DFT results

At the r2SCAN meta-GGA level, CuPd3Se6 (R3) shows an absorptive part of the interband relative permittivity at 0.5 eV of 120, an absorptive part of the interband relative permittivity at 0.75 eV of 76, an absorptive part of the interband relative permittivity at 1 eV of 45, an absorptive part of the interband relative permittivity at 1.25 eV of 30, an absorptive part of the interband relative permittivity at 1.5 eV of 23 and an absorptive part of the interband relative permittivity at 2 eV of 20. At the r2SCAN meta-GGA level, Zr2Cu3Zn (P63/mmc) shows an absorptive part of the interband relative permittivity at 0.5 eV of 65, an absorptive part of the interband relative permittivity at 0.75 eV of 65, an absorptive part of the interband relative permittivity at 1 eV of 51, an absorptive part of the interband relative permittivity at 1.25 eV of 37, an absorptive part of the interband relative permittivity at 1.5 eV of 30 and an absorptive part of the interband relative permittivity at 2 eV of 21. At the r2SCAN meta-GGA level, Au2Al (Pnma) shows an absorptive part of the interband relative permittivity at 3 eV of 13 and an absorptive part of the interband relative permittivity at 5 eV of 4.4. At the r2SCAN meta-GGA level, ZrTi2O (Cmmm) shows an absorptive part of the interband relative permittivity at 3 eV of 15 and an absorptive part of the interband relative permittivity at 5 eV of 7.1. According to r2SCAN meta-GGA, LaRhAl4Ge2 (P4/mmm) has an absorptive part of the interband relative permittivity at 3 eV of 17 and an absorptive part of the interband relative permittivity at 5 eV of 10. At the r2SCAN meta-GGA level, SrPd9Ga2 (I41/amd) shows an absorptive part of the interband relative permittivity at 3 eV of 14 and an absorptive part of the interband relative permittivity at 5 eV of 4.5. According to r2SCAN meta-GGA, Zr3Al (Pm-3n) has an absorptive part of the interband relative permittivity at 0.5 eV of 114, an absorptive part of the interband relative permittivity at 0.75 eV of 60, an absorptive part of the interband relative permittivity at 1 eV of 49, an absorptive part of the interband relative permittivity at 1.25 eV of 45, an absorptive part of the interband relative permittivity at 1.5 eV of 28 and an absorptive part of the interband relative permittivity at 2 eV of 24. At the r2SCAN meta-GGA level, W4Mo3Cr (P4/mmm) shows an absorptive part of the interband relative permittivity at 0.5 eV of 107, an absorptive part of the interband relative permittivity at 0.75 eV of 80, an absorptive part of the interband relative permittivity at 1 eV of 44, an absorptive part of the interband relative permittivity at 1.25 eV of 33, an absorptive part of the interband relative permittivity at 1.5 eV of 29 and an absorptive part of the interband relative permittivity at 2 eV of 23. According to r2SCAN meta-GGA, CeMoN3 (Pnma) has an absorptive part of the interband relative permittivity at 0.5 eV of 29, an absorptive part of the interband relative permittivity at 0.75 eV of 23, an absorptive part of the interband relative permittivity at 1 eV of 20, an absorptive part of the interband relative permittivity at 1.25 eV of 14, an absorptive part of the interband relative permittivity at 1.5 eV of 11 and an absorptive part of the interband relative permittivity at 2 eV of 16. At the r2SCAN meta-GGA level, Ca3Ni6PtC2 (R-3m) shows an absorptive part of the interband relative permittivity at 0.5 eV of 66, an absorptive part of the interband relative permittivity at 0.75 eV of 43, an absorptive part of the interband relative permittivity at 1 eV of 26, an absorptive part of the interband relative permittivity at 1.25 eV of 27, an absorptive part of the interband relative permittivity at 1.5 eV of 26 and an absorptive part of the interband relative permittivity at 2 eV of 19. At the r2SCAN meta-GGA level, Sr4PdPt (I41/amd) shows an absorptive part of the interband relative permittivity at 0.5 eV of 38, an absorptive part of the interband relative permittivity at 0.75 eV of 30, an absorptive part of the interband relative permittivity at 1 eV of 27, an absorptive part of the interband relative permittivity at 1.25 eV of 28, an absorptive part of the interband relative permittivity at 1.5 eV of 26 and an absorptive part of the interband relative permittivity at 2 eV of 12. According to r2SCAN meta-GGA, Zr3Ni2RhZn3 (P-62m) has an absorptive part of the interband relative permittivity at 0.5 eV of 115, an absorptive part of the interband relative permittivity at 0.75 eV of 43, an absorptive part of the interband relative permittivity at 1 eV of 35, an absorptive part of the interband relative permittivity at 1.25 eV of 23, an absorptive part of the interband relative permittivity at 1.5 eV of 14 and an absorptive part of the interband relative permittivity at 2 eV of 21. According to r2SCAN meta-GGA, NbPt12Zn3 (P4/mmm) has an absorptive part of the interband relative permittivity at 0.5 eV of 57, an absorptive part of the interband relative permittivity at 0.75 eV of 51, an absorptive part of the interband relative permittivity at 1 eV of 46, an absorptive part of the interband relative permittivity at 1.25 eV of 35, an absorptive part of the interband relative permittivity at 1.5 eV of 37 and an absorptive part of the interband relative permittivity at 2 eV of 37. According to r2SCAN meta-GGA, Y2Pd5Pt (Pbam) has an absorptive part of the interband relative permittivity at 0.5 eV of 6.4, an absorptive part of the interband relative permittivity at 0.75 eV of 3.0, an absorptive part of the interband relative permittivity at 1 eV of 2.2, an absorptive part of the interband relative permittivity at 1.25 eV of 12, an absorptive part of the interband relative permittivity at 1.5 eV of 11 and an absorptive part of the interband relative permittivity at 2 eV of 15. According to r²SCAN+rVV10, Ga2CrTe4 (P-3m1) has an absorptive part of the interband relative permittivity at 0.5 eV of 5.5, an absorptive part of the interband relative permittivity at 0.75 eV of 3.4, an absorptive part of the interband relative permittivity at 1 eV of 3.6, an absorptive part of the interband relative permittivity at 1.25 eV of 5.5, an absorptive part of the interband relative permittivity at 1.5 eV of 4.4 and an absorptive part of the interband relative permittivity at 2 eV of 5.0. At the r2SCAN meta-GGA level, PrCoAl4 (Pmma) shows an absorptive part of the interband relative permittivity at 0.5 eV of 21, an absorptive part of the interband relative permittivity at 0.75 eV of 22, an absorptive part of the interband relative permittivity at 1 eV of 30, an absorptive part of the interband relative permittivity at 1.25 eV of 46, an absorptive part of the interband relative permittivity at 1.5 eV of 40 and an absorptive part of the interband relative permittivity at 2 eV of 23.